KAgGaF6 (space group C2, #5) / r2SCAN shifted to the HSE06 gap / refractive index at long wavelengths 1.48 / electronic permittivity 2.20 / refractive index at 589 nm 1.51 / birefringence at long wavelengths 0.149 / birefringence at 589 nm 0.180 / Abbe number 15
C4H4O4Br2 (space group C2/c, #15) / r2SCAN+rVV10 shifted to the HSE06 gap / refractive index at long wavelengths 1.73 / electronic permittivity 3.00 / refractive index at 589 nm 1.76 / birefringence at long wavelengths 0.181 / birefringence at 589 nm 0.201 / Abbe number 40
Ag2MnSnS4 (space group Pmn21) / r2SCAN shifted to the HSE06 gap / refractive index at long wavelengths 2.48 / electronic permittivity 6.16 / refractive index at 589 nm 2.74 / birefringence at long wavelengths 0.075 / birefringence at 589 nm 0.140 / onset of direct absorption at 1 per μm 1.78 eV
MgTeCl6 (space group C2/m, #12) / r2SCAN+rVV10 shifted to the HSE06 gap / refractive index at long wavelengths 2.14 / electronic permittivity 4.59 / refractive index at 589 nm 2.27 / birefringence at long wavelengths 0.094 / birefringence at 589 nm 0.103 / Abbe number 11
LiAl(SeO4)2 (space group C2/m, #12) / r2SCAN shifted to the HSE06 gap / refractive index at long wavelengths 1.73 / electronic permittivity 2.99 / refractive index at 589 nm 1.75 / birefringence at long wavelengths 0.038 / birefringence at 589 nm 0.039 / Abbe number 54
RbLiRuCl6 (space group P312, #149) / r2SCAN+rVV10 shifted to the HSE06 gap / refractive index at long wavelengths 1.91 / electronic permittivity 3.63 / refractive index at 589 nm 1.60 / birefringence at long wavelengths 0.084 / birefringence at 589 nm 0.477 / onset of direct absorption at 1 per μm 1.77 eV
C14H10CdN6S2 (space group P-1, #2) / r2SCAN+rVV10 shifted to the HSE06 gap / refractive index at long wavelengths 1.96 / electronic permittivity 3.86 / refractive index at 589 nm 2.10 / birefringence at long wavelengths 0.596 / birefringence at 589 nm 0.830 / onset of direct absorption at 1 per μm 2.88 eV
AgHgSI (space group Pmma, #51) / r2SCAN+rVV10 shifted to the HSE06 gap / refractive index at long wavelengths 2.44 / electronic permittivity 5.97 / refractive index at 589 nm 2.63 / birefringence at long wavelengths 0.166 / birefringence at 589 nm 0.188 / onset of direct absorption at 1 per μm 2.52 eV
CsMn4Cl9 (space group I41/a) / r2SCAN+U+rVV10 shifted to the HSE06 gap / refractive index at long wavelengths 1.79 / electronic permittivity 3.19 / refractive index at 589 nm 1.81 / birefringence at long wavelengths 0.001 / birefringence at 589 nm 0.001 / Abbe number 41
Hf3GeO8 (space group I-42m, #121) / r2SCAN shifted to the HSE06 gap / refractive index at long wavelengths 2.05 / electronic permittivity 4.19 / refractive index at 589 nm 2.08 / birefringence at long wavelengths 0.063 / birefringence at 589 nm 0.067 / Abbe number 52
NiMnF6 (space group R-3, #148) / r2SCAN+U shifted to the HSE06 gap / refractive index at long wavelengths 1.74 / electronic permittivity 3.03 / refractive index at 589 nm 1.79 / birefringence at long wavelengths 0.021 / birefringence at 589 nm 0.025 / Abbe number 19
SrBiVO5 (space group P-1) / r2SCAN shifted to the HSE06 gap / refractive index at long wavelengths 2.04 / electronic permittivity 4.18 / refractive index at 589 nm 2.11 / birefringence at long wavelengths 0.067 / birefringence at 589 nm 0.081 / Abbe number 23
NaTlZnCl4 (space group P21/m) / r2SCAN+rVV10 shifted to the HSE06 gap / refractive index at long wavelengths 1.82 / electronic permittivity 3.30 / refractive index at 589 nm 1.86 / birefringence at long wavelengths 0.062 / birefringence at 589 nm 0.069 / Abbe number 31
Rb2CeBr8 (space group C2/m, #12) / r2SCAN+rVV10 shifted to the HSE06 gap / refractive index at long wavelengths 1.88 / electronic permittivity 3.53 / refractive index at 589 nm 2.03 / birefringence at long wavelengths 0.422 / birefringence at 589 nm 0.528 / onset of direct absorption at 1 per μm 2.38 eV
FrGdSe4 (space group P4/nbm) / r2SCAN+rVV10 shifted to the HSE06 gap / refractive index at long wavelengths 2.58 / electronic permittivity 6.67 / refractive index at 589 nm 2.90 / birefringence at long wavelengths 0.459 / birefringence at 589 nm 0.681 / onset of direct absorption at 1 per μm 2.25 eV
FrRb2Sb (space group Fm-3m, #225) / r2SCAN+rVV10 shifted to the HSE06 gap / refractive index at long wavelengths 2.67 / electronic permittivity 7.11 / refractive index at 589 nm 3.36 / onset of direct absorption at 1 per μm 1.36 eV / calculated onset above band gap 0.14 eV / onset of direct absorption at 10 per μm 1.86 eV
Ba2VBr6 (space group P2_1/c, #14) / r2SCAN+U+rVV10 shifted to the HSE06 gap / refractive index at long wavelengths 1.87 / electronic permittivity 3.50 / refractive index at 589 nm 1.91 / birefringence at long wavelengths 0.018 / birefringence at 589 nm 0.019 / Abbe number 35
K4ZnCl6 (space group R-3c, #167) / r2SCAN+rVV10 shifted to the HSE06 gap / refractive index at long wavelengths 1.64 / electronic permittivity 2.69 / refractive index at 589 nm 1.66 / birefringence at long wavelengths 0.005 / birefringence at 589 nm 0.005 / Abbe number 47
K2PdBr2Cl2 (space group Cmmm, #65) / r2SCAN+rVV10 shifted to the HSE06 gap / refractive index at long wavelengths 1.81 / electronic permittivity 3.26 / refractive index at 589 nm 1.86 / birefringence at long wavelengths 0.289 / birefringence at 589 nm 0.355 / onset of direct absorption at 1 per μm 3.59 eV
Cs3ScPu2Te6 (space group C2/m, #12) / r2SCAN+rVV10 shifted to the HSE06 gap / refractive index at long wavelengths 2.44 / electronic permittivity 5.93 / refractive index at 589 nm 2.73 / birefringence at long wavelengths 0.192 / birefringence at 589 nm 0.410 / onset of direct absorption at 1 per μm 2.07 eV
TlCl (space group Pm-3m) / r2SCAN+rVV10 shifted to the HSE06 gap / refractive index at long wavelengths 2.29 / electronic permittivity 5.24 / refractive index at 589 nm 2.42 / onset of direct absorption at 1 per μm 2.75 eV / calculated onset above band gap 0.02 eV / onset of direct absorption at 10 per μm 4.06 eV; vs lab value: refractive index 2.136 (n_infinity, electronic long-wavelength limit), electronic permittivity 5.1 (square of refractive index)
BaSr4Co2N4 (space group P4/ncc, #130) / r2SCAN shifted to the HSE06 gap / refractive index at long wavelengths 2.58 / electronic permittivity 6.64 / refractive index at 589 nm 2.53 / birefringence at long wavelengths 0.046 / birefringence at 589 nm 0.256 / onset of direct absorption at 1 per μm 1.39 eV
NdBi3O4Br4 (space group Amm2, #38) / r2SCAN+rVV10 shifted to the HSE06 gap / refractive index at long wavelengths 2.33 / electronic permittivity 5.45 / refractive index at 589 nm 2.43 / birefringence at long wavelengths 0.160 / birefringence at 589 nm 0.180 / Abbe number 19
V2O5 (space group P2_1/c, #14) / r2SCAN+rVV10 shifted to the HSE06 gap / refractive index at long wavelengths 2.13 / electronic permittivity 4.52 / refractive index at 589 nm 2.22 / birefringence at long wavelengths 0.163 / birefringence at 589 nm 0.163 / Abbe number 16; vs lab value: V2O5 (Pmmn): refractive index 2.42, electronic permittivity 4
Sm2O2(CO3) (space group Cmcm, #63) / r2SCAN shifted to the HSE06 gap / refractive index at long wavelengths 1.85 / electronic permittivity 3.43 / refractive index at 589 nm 1.88 / birefringence at long wavelengths 0.090 / birefringence at 589 nm 0.095 / Abbe number 51
In3SbS6 (space group P21/m) / r2SCAN+rVV10 shifted to the HSE06 gap / refractive index at long wavelengths 2.92 / electronic permittivity 8.53 / refractive index at 589 nm 3.32 / birefringence at long wavelengths 0.213 / birefringence at 589 nm 0.316 / onset of direct absorption at 1 per μm 2.43 eV
K3NpO4(OH)2·2H2O (space group P2_1/c, #14) / r2SCAN shifted to the HSE06 gap + SOC / refractive index at long wavelengths 1.68 / electronic permittivity 2.83 / refractive index at 589 nm 1.71 / birefringence at long wavelengths 0.145 / birefringence at 589 nm 0.161 / Abbe number 32
CuIrS2 (space group P2/m) / r2SCAN shifted to the HSE06 gap / refractive index at long wavelengths 3.55 / electronic permittivity 12.6 / refractive index at 589 nm 4.04 / birefringence at long wavelengths 0.448 / birefringence at 589 nm 0.408 / onset of direct absorption at 1 per μm 1.30 eV
Tl2InPaCl8 (space group P2/m, #10) / r2SCAN+rVV10 shifted to the HSE06 gap / refractive index at long wavelengths 1.95 / electronic permittivity 3.79 / refractive index at 589 nm 2.06 / birefringence at long wavelengths 0.124 / birefringence at 589 nm 0.214 / onset of direct absorption at 1 per μm 2.36 eV
DyP5 (space group P2_1/m, #11) / r2SCAN shifted to the HSE06 gap / refractive index at long wavelengths 3.31 / electronic permittivity 11.0 / refractive index at 589 nm 3.73 / birefringence at long wavelengths 0.146 / birefringence at 589 nm 0.434 / onset of direct absorption at 1 per μm 1.38 eV
C7H10O4S2 (space group Cc, #9) / r2SCAN+rVV10 shifted to the HSE06 gap / refractive index at long wavelengths 1.70 / electronic permittivity 2.88 / refractive index at 589 nm 1.72 / birefringence at long wavelengths 0.030 / birefringence at 589 nm 0.032 / Abbe number 38
C7H15ClN2O4 (space group P1, #1) / r2SCAN+rVV10 shifted to the HSE06 gap / refractive index at long wavelengths 1.60 / electronic permittivity 2.57 / refractive index at 589 nm 1.62 / birefringence at long wavelengths 0.007 / birefringence at 589 nm 0.007 / Abbe number 76